Simulation summary

r2SCAN predicts that BaMg11 (I41/amd) has a Drude plasma frequency of 2.99 eV, an rms band velocity at the Fermi level of 5.49 ×10⁵ m/s, a λ × ρ$_0$ of 33.1 ×10⁻¹⁶ Ω m², a lowest plasma frequency ω$_p$ of 2.72 eV, a largest principal value of ω$_p$ of 3.11 eV and a resistivity × MFP along the best axis of 30.7 ×10⁻¹⁶ Ω m².
r2SCAN gives ZrGa (Cmcm, no. 63) (remark: metallic, and in good metals electrons carry most of the heat) a ratio of bulk to shear moduli (K/G) of 1.56, a longitudinal sound velocity v$_L$ of 5.72 km/s, a shear sound velocity of 3.36 km/s, an average elastic wave velocity v$_m$ of 3.73 km/s, a Debye temperature θ$_D$ of 414 K and a minimum lattice thermal conductivity κ$_{min}$ of 0.96 W/(m K).